First-principles data

Na₃SnSb₃ (Cm, No. 8), (001) face by r2SCAN (remark: on the second side of (001), O next to Na, H to Sb) -> r2SCAN final-state (FS) energy of H₂O split into neighbouring adsorbates -0.54 eV